Compound  Space group  System  Functional  Result  measured
NaAgSiF6  P21/c, No. 14  -  DFT (r2SCAN)  density 4.04 g cm⁻³; E_hull (compound itself excluded from the hull) 10 meV atom⁻¹; E_coh 4.44 eV/atom  -
Y2NiGe4  Amm2, No. 38  nonmagnetic calculation  DFT (r2SCAN)  density 6.49 g cm⁻³; E_coh 4.78 eV/atom; Fermi-level density of states 0.317 per eV per atom  -
SrCuZrS3  Cmcm, No. 63  -  DFT (r2SCAN)  density 4.64 g cm⁻³  -
D022 WNi3  -  -  DFT (r2SCAN)  density 12.90 g cm⁻³; mean nearest-neighbor separation 2.510 Å; length of lattice vector a 3.549 Å; c-axis lattice parameter 7.358 Å; mean distance between the tungsten site and the 12 closest atoms 2.541 Å  -
GaTiN2  P3m1, No. 156  -  DFT (r2SCAN)  density 5.80 g cm⁻³; E_hull (compound itself excluded from the hull) 51 meV atom⁻¹  -
Na2SrSiO4  I-42m, No. 121  -  hybrid DFT (HSE06)  density 3.552 g cm⁻³; mean nearest-neighbor separation 1.922 Å; length of lattice vector a 5.680 Å; c-axis lattice parameter 6.541 Å; mean distance between the sodium site and the 4 closest atoms 2.225 Å  -
AgCo2O4  Cm, No. 8  -  r2SCAN+U  density 5.86 g cm⁻³  -
sodium metaborate  R-3m, No. 166  -  DFT (r2SCAN)  density 2.06 g cm⁻³; E_hull (compound itself excluded from the hull) 164 meV atom⁻¹; E_coh 5.51 eV/atom  NaBO2 (R-3c): density = 2464 kg/m³ (298 K)
In3BAs4  Pmm2, No. 25  -  DFT (r2SCAN)  density 5.613 g cm⁻³; mean nearest-neighbor separation 2.372 Å; length of lattice vector a 4.049 Å; unit-cell parameter b 8.183 Å; c-axis lattice parameter 5.847 Å; mean distance between the boron site and the 4 closest atoms 2.205 Å  -
HfFeNiSi2  I-4m2, No. 119  -  DFT (r2SCAN)  density 8.747 g cm⁻³; mean nearest-neighbor separation 2.362 Å; length of lattice vector a 3.711 Å; c-axis lattice parameter 9.626 Å; mean distance between the hafnium site and the 16 closest atoms 2.954 Å  -
Ti8O13  R-3  -  r2SCAN+rVV10  density 4.11 g cm⁻³; E_hull (compound itself excluded from the hull) 51 meV atom⁻¹; E_coh 6.87 eV/atom  -
Bi3Sb  R3m, No. 160  -  r2SCAN+rVV10  density 9.06 g cm⁻³; E_hull (compound itself excluded from the hull) 9 meV atom⁻¹; E_coh 2.61 eV/atom; Fermi-level density of states 0.06 per eV per atom  -